Simulation summary

When rock-salt KF is calculated with r²SCAN, the volume of the conventional unit cell (Z = 4) is 150.3 Å³ and the volume per atom is 18.78 Å³.